DFT results

Formula & Space group & Functional & Average distance between P and its 6 nearest neighbours [Å] \\
\hline
MgNi6As2P2 & Amm2 & DFT-r2SCAN & 2.304 \\